Calculated properties

According to r²SCAN, Ti5CoZn4 in P4/mmm, No. 123 has a mean interband ε2 from 800 to 2500 nm of 32.
At the r²SCAN+U shifted to the HSE06 gap level, CrZrSnO6 in P42nm, No. 102 shows a calculated onset above band gap of 0.13 eV, an onset of direct absorption at 10 per μm of 2.39 eV, a direct absorption at 589 nm of 0.00 per μm and an efficiency of an ideal solar cell 0.5 μm thick by direct absorption of 14.6 %.